Calculations on TlOCl [Pmmn] with optB86b-vdW yield a unit cell volume (Z = 2) of 128.5 Å³ and a volume per atom of 21.42 Å³.

Calculations on Ti4LiCu [Cmmm] with r2SCAN yield a unit-cell volume of 188.3 Å³ and a number of atoms in the cell of 12.

With r2SCAN+rVV10, we obtain for C15H16O2 [P2_1] a unit cell volume of 520.7 Å³, a number of formula units Z of 2 and a volume per atom of 7.890 Å³.

With r2SCAN+SOC, we obtain for Pd8AgAu [P2/m] a unit-cell volume of 153.7 Å³ and a number of formula units Z of 1.

Calculations on BaSrNb2O6 [Fm-3m] with r2SCAN yield a unit-cell volume of 539.2 Å³ and a number of formula units Z of 4.

With rev-vdW-DF2, we obtain for InGaSeTe [P-6m2] a unit cell volume of 240.5 Å³ and a number of formula units Z of 2.

Calculations on Cs2LaPd5As2 [I4/mmm] with r2SCAN yield a cell volume of 502.6 Å³, a number of formula units Z of 2 and a volume per atom of 25.13 Å³.

With r2SCAN+rVV10, we obtain for Mg3BN3 [P6_3/m] a volume of the conventional unit cell (14 atoms) of 140.4 Å³.